Simulation summary

Task: estimate the r2SCAN+rVV10 with HSE06 band edges result for the Ag$_\text{In}$ defect in AgInSeS (Cc) (remark: further charges may be stable).
Answer: unpaired electrons (charge 0) 2, unpaired electrons (charge -1) 1 and unpaired electrons (charge -2) 0.00

Q: What does r2SCAN with HSE06 band edges give for the Al$_\text{i}$ defect in baddeleyite (ZrO$_2$) (remark: further charges may be stable)?
A: The unpaired electrons (charge +3) is 0.00, the unpaired electrons (charge +2) is 1 and the unpaired electrons (charge +1) is 0.00.

Task: estimate the r2SCAN with HSE06 band edges result for the Hf$_\text{i}$ defect in Hf$_3$TiO$_8$ (P$\bar{1}$) (remark: further charges may be stable).
Answer: unpaired electrons (charge +4) 0.00, unpaired electrons (charge +3) 1, unpaired electrons (charge +2) 2 and unpaired electrons (charge +1) 1

Task: estimate the r2SCAN with HSE06 band edges result for the V$_\text{Y}$ defect in Y$_2$WO$_6$ (P2$_1$2$_1$2$_1$) (4a site at (0.02, 0.1, 0.47)).
Answer: unpaired electrons (charge -2) 1 and unpaired electrons (charge -3) 0.00

Task: estimate the r2SCAN with HSE06 band edges result for the V$_\text{Ge}$ defect in ZnGeAsP (Cc).
Answer: unpaired electrons (charge 0) 0.00, unpaired electrons (charge -2) 0.00, unpaired electrons (charge -3) 1 and unpaired electrons (charge -4) 0.00

Q: What does r2SCAN with HSE06 band edges give for F on O's site in La3AlO6 (Cmc21) (site 8b at 0.16 0.01 0.27) (remark: further charges may be stable)?
A: The unpaired electrons (charge +1) is 0.00 and the unpaired electrons (charge 0) is 1.

Task: estimate the r2SCAN with HSE06 band edges result for the B$_\text{S}$ defect in CuBS$_2$ (I$\bar{4}$2d).
Answer: unpaired electrons (charge 0) 1, unpaired electrons (charge -1) 0.00 and unpaired electrons (charge -3) 0.00

Q: What does r2SCAN with HSE06 band edges give for the V$_\text{P}$ defect in FeSi$_4$P$_4$ (P1) (1a site at (0.76, 0.64, 0.56)) (remark: further charges may be stable)?
A: The unpaired electrons (charge +1) is 0.00, the unpaired electrons (charge 0) is 1 and the unpaired electrons (charge -2) is 1.

Task: estimate the r2SCAN+rVV10 with HSE06 band edges result for Si on Al's site in Ba3Al3As5 (R-3c) (site 36f at 0.03 0.48 0.05).
Answer: unpaired electrons (charge +1) 0.00, unpaired electrons (charge 0) 1 and unpaired electrons (charge -1) 0.00

Task: estimate the r2SCAN with HSE06 band edges result for interstitial N in CdGeN2 (Pna21) (remark: further charges may be stable).
Answer: unpaired electrons (charge +3) 0.00, unpaired electrons (charge +2) 1 and unpaired electrons (charge 0) 1

Task: estimate the r2SCAN+rVV10 with HSE06 band edges result for N on S's site in BaTeS3 (Pnma) (site 8d at 0.12 0.51 0.84).
Answer: unpaired electrons (charge +3) 0.00, unpaired electrons (charge +2) 1, unpaired electrons (charge 0) 1 and unpaired electrons (charge -1) 0.00

Task: estimate the r2SCAN+rVV10 with HSE06 band edges result for the Mo$_\text{V}$ defect in V$_2$O$_5$ (C2/m) (remark: further charges may be stable).
Answer: unpaired electrons (charge +1) 0.00 and unpaired electrons (charge 0) 1

Q: What does r2SCAN with HSE06 band edges give for the Yb$_\text{Ca}$ defect in CaZn$_2$As$_2$ (P$\bar{3}$m1)?
A: The unpaired electrons (charge +1) is 1 and the unpaired electrons (charge 0) is 0.00.

Q: What does r2SCAN with HSE06 band edges give for the Tl$_\text{Pb}$ defect in marrite (AgPbAsS$_3$)?
A: The unpaired electrons (charge +1) is 0.00, the unpaired electrons (charge 0) is 1 and the unpaired electrons (charge -1) is 0.00.

Task: estimate the r2SCAN+rVV10 with HSE06 band edges result for the Fe$_\text{Sr}$ defect in rocksalt SrTe.
Answer: unpaired electrons (charge +1) 5, unpaired electrons (charge 0) 4 and unpaired electrons (charge -1) 3

Task: estimate the r2SCAN with HSE06 band edges result for the V$_\text{W}$ defect in Lu$_2$WO$_6$ (P2$_1$2$_1$2$_1$).
Answer: unpaired electrons (charge -6) 0.00